First-principles data

crystal, symmetry, case, measured, functional, remark, result
In₃PAs₂(010) slab, Imm2, 12.7-Å-thick slab, -, hybrid DFT (HSE06), -, E_vac − E_VBM 5.3 eV
zinc-blende GaP, F-43m, "+2.4% biaxial strain in the (001) plane, other dimensions held", unstrained GaP (F-43m): electron mass 0.35 m_e (298 K), DFT (PBEsol), doubtful, electron effective mass 0.09 mₑ
Ta₂MoN₃, P6̄m2, -, -, DFT (PBE), -, volume per atom 11 Å^3/atom
Sr₂NiH₅, I4mm, -, -, DFT (r2SCAN), -, ρ 3.85 g cm⁻³; decomposition energy ΔEd (compound minus competing phases) 12 meV/atom; E_coh per atom 3.02 eV atom⁻¹